1. TaCu3Po4 (P-43m): r2SCANh net magnetic moment μ 0.00 μ_B/atom
2. Cu3Au-type VPt3, pressurized to 3 GPa: DFT (LDA) net magnetic moment μ 0.32 μ_B/atom [observed: VPt3 (Cu3Au type, Pm-3m) at ambient pressure: saturation moment per atom 0.0253 μB (atomically ordered)]
3. In7Te (Cmmm): vdW-DF-cx net magnetic moment μ 0.00 μ_B/atom
4. Rb3Ca(AsO4)2 (C2/m): DFT (r2SCAN) net magnetic moment μ 0.07 μ_B/atom
5. NaLaNiWO6 (P21/m): r2SCAN+U net magnetic moment μ 0.00 μ_B/atom
6. WCrAl (P3m1): DFT (r2SCAN) net magnetic moment μ 0.00 μ_B/atom
7. KPdU2S4 (Cmcm): DFT (r2SCAN) net magnetic moment μ 0.62 μ_B/atom
8. Zr3Sb2O10 (P-1): DFT (r2SCAN) net magnetic moment μ 0.00 μ_B/atom
9. C4H12ORe (C2/c): r2SCAN+rVV10 net magnetic moment μ 0.00 μ_B/atom
10. Hf2CoB2 (Cmmm): DFT (r2SCAN) net magnetic moment μ 0.24 μ_B/atom
11. NiV2Te5 (Cmcm): r2SCAN+rVV10 net magnetic moment μ 0.00 μ_B/atom
12. CaReBr6 (R-3): r2SCAN+rVV10 net magnetic moment μ 0.00 μ_B/atom
13. UZr2TaC4 (R3m): DFT (r2SCAN) net magnetic moment μ 0.18 μ_B/atom
14. HfTiMnFe (P4mm): DFT (r2SCAN) net magnetic moment μ 0.68 μ_B/atom
15. Sc3Se3S (I4132): DFT (r2SCAN) net magnetic moment μ 0.00 μ_B/atom
16. FeNi2Al4 (R-3m): DFT (r2SCAN) net magnetic moment μ 0.00 μ_B/atom
17. Ti2Pt3Al (Cmmm): DFT (r2SCAN) net magnetic moment μ 0.28 μ_B/atom
18. Gd2Fe2I (P63/mmc): DFT (r2SCAN) net magnetic moment μ 2.30 μ_B/atom
19. Sr4Ti4O11 (Amm2): DFT (r2SCAN) net magnetic moment μ 0.10 μ_B/atom
20. Cu2Ge3O8 (C2/m): r2SCAN+U net magnetic moment μ 0.00 μ_B/atom
21. SbAsOSeS (P21): r2SCAN+D4 net magnetic moment μ 0.00 μ_B/atom
22. LaPd2Sb2 (P4/nmm): r2SCAN+rVV10 net magnetic moment μ 0.00 μ_B/atom
23. Y3Se (P-6m2): r2SCAN+rVV10 net magnetic moment μ 0.00 μ_B/atom
24. ZrNi15Sb4 (P4/mmm): DFT (r2SCAN) net magnetic moment μ 0.04 μ_B/atom